tetragonal SiGe7 (P-4m2) was studied in SCAN, where its unit cell volume equals 179.0 Å³, its number of formula units Z equals 1 and its volume per atom equals 22.38 Å³.
cubic Ca2AuPd (Fm-3m) was studied in PBEsol, where its unit cell volume equals 349.5 Å³ and its number of atoms in the cell equals 16.
Within r2SCAN+rVV10, tetragonal LiIn3As2Se2 (P-4m2) is found to have a unit cell volume of 215.5 Å³ and a number of formula units Z of 1.
Within r2SCAN, monoclinic Pt3Zn (C2/m) is found to have a unit cell volume of 118.6 Å³ and a number of formula units Z of 2.